Computed values

cubic MgIrCoAl (space group F-43m, no. 216), (110)-oriented surface, 16.8 Å slab | PBEsol+DMFT | electronic specific-heat coefficient γ: 16.644 mJ/(mol K²)
tetragonal TaCo₄Al₅ (space group P4/mmm, no. 123), biaxially strained by +1% in the (001) plane | PBEsol+DMFT | electronic specific-heat coefficient γ: 14.54 mJ/(mol K²)
orthorhombic Co₃Si (space group Cmcm, no. 63), (001)-oriented surface, 7.3 Å slab | PBEsol+DMFT | electronic specific-heat coefficient γ: 74.44 mJ/(mol K²)
orthorhombic MoWSi₄ (space group Cmmm, no. 65) | PBEsol+DMFT | electronic specific-heat coefficient γ: 1.068 mJ/(mol K²)
tetragonal CuHfN₂ (space group I4₁/amd, no. 141) | PBEsol+DMFT | electronic specific-heat coefficient γ: 3.380 mJ/(mol K²)
cubic LaNi₄Ag (space group F-43m, no. 216) | PBEsol+DMFT | electronic specific-heat coefficient γ: 44.832 mJ/(mol K²)
hexagonal TiBiS₂ (space group P-6m2, no. 187) | PBEsol+DMFT | electronic specific-heat coefficient γ: 12.468 mJ/(mol K²)
orthorhombic NiSbAs (space group Pmn2₁, no. 31), (100)-oriented surface, 9.3 Å slab | PBEsol+DMFT | electronic specific-heat coefficient γ: 3.195 mJ/(mol K²)
cubic NiBiSe (space group P2₁3, no. 198), (001)-oriented surface, 9.2 Å slab | PBEsol+DMFT | electronic specific-heat coefficient γ: 5.805 mJ/(mol K²)
orthorhombic ZrCrV₄C₂ (space group Amm2, no. 38), (1+1) SL | PBEsol+DMFT | electronic specific-heat coefficient γ: 17.544 mJ/(mol K²)
tetragonal W₂IrNi (space group P4/mmm, no. 123) | PBEsol+DMFT | electronic specific-heat coefficient γ: 5.808 mJ/(mol K²)
trigonal Rh₂Au (space group P-3m1, no. 164) | PBEsol+DMFT | electronic specific-heat coefficient γ: 11.229 mJ/(mol K²)
tetragonal V₂Sn (space group I4/mmm, no. 139), biaxially strained by -1% in the (100) plane | PBEsol+DMFT | electronic specific-heat coefficient γ: 6.930 mJ/(mol K²)
tetragonal Pd₂Pt₂Al (space group I4/mmm, no. 139), +2% strain applied along the [100] axis | PBEsol+DMFT | electronic specific-heat coefficient γ: 11.850 mJ/(mol K²)
Ti5Ru6As, (001) film, about 13 Å thick (on the ordered crystal's own axes), with V for the outermost Ti | PBEsol+DMFT | electronic specific-heat coefficient γ: 30.86 mJ/(mol K²)
tetragonal Ag₂CoNiAl₄ (space group P4mm, no. 99), in the Ru₂CoNiAl₄ lattice | PBEsol+DMFT | electronic specific-heat coefficient γ: 11.376 mJ/(mol K²)
tetragonal ZrTiZnGa (space group I-4m2, no. 119), biaxially strained by -3.6% in the (001) plane | PBEsol+DMFT | electronic specific-heat coefficient γ: 9.068 mJ/(mol K²)
tetragonal ZrNbW₄Cr₂N₄ (space group I4mm, no. 107), -1.2% strain applied along the [001] axis | PBEsol+DMFT | electronic specific-heat coefficient γ: 11.89 mJ/(mol K²)
orthorhombic IrCoNiAl₃ (space group Amm2, no. 38), (010)-oriented surface, 6.2 Å slab | PBEsol+DMFT | electronic specific-heat coefficient γ: 10.932 mJ/(mol K²)
rhombohedral RhCo₂NiAl₄ (space group R-3m, no. 166), (10-10)-oriented surface, 3.5 Å slab | PBEsol+DMFT | electronic specific-heat coefficient γ: 15.936 mJ/(mol K²)
cubic iron monoaluminide (FeAl) (space group Pm-3m, no. 221), strained +4.5% in shear between [001] and [110] | PBEsol+DMFT | electronic specific-heat coefficient γ: 11.234 mJ/(mol K²)
Ta2CrFeRu2 (space group C2/m) | PBEsol+DMFT | electronic specific-heat coefficient γ: 22.254 mJ/(mol K²)
CoNi, (001) film, about 8 Å thick ({10-11} on the underlying hexagonal axes), with Ir for the outermost Co | PBEsol+DMFT | electronic specific-heat coefficient γ: 27.04 mJ/(mol K²)
monoclinic NbAl₇ (space group P2/m, no. 10) | PBEsol+DMFT | electronic specific-heat coefficient γ: 9.632 mJ/(mol K²)
monoclinic VWPt₂ (space group C2/m, no. 12) | PBEsol+DMFT | electronic specific-heat coefficient γ: 9.388 mJ/(mol K²)
PtNi7 (space group Cmmm) | PBEsol+DMFT | electronic specific-heat coefficient γ: 122.00 mJ/(mol K²)
Heusler NbCo2Al (space group Fm-3m), -0.5% uniaxial strain along [001] | PBEsol+DMFT | electronic specific-heat coefficient γ: 25.840 mJ/(mol K²)
monoclinic Co₆Cu (space group C2/m, no. 12), (001)-oriented surface, 14.7 Å slab | PBEsol+DMFT | electronic specific-heat coefficient γ: 135.45 mJ/(mol K²)
orthorhombic Pd₂NiTe₂ (space group Ibam, no. 72), (010)-oriented surface, 11.3 Å slab | PBEsol+DMFT | electronic specific-heat coefficient γ: 7.045 mJ/(mol K²)
HfTiSi4 (space group C2/m) | PBEsol+DMFT | electronic specific-heat coefficient γ: 7.740 mJ/(mol K²)
WRuGe2 (space group Fm-3m) | PBEsol+DMFT | electronic specific-heat coefficient γ: 11.584 mJ/(mol K²)
TaRu3 (space group Pm-3m), on the lattice of VRu3 | PBEsol+DMFT | electronic specific-heat coefficient γ: 10.260 mJ/(mol K²)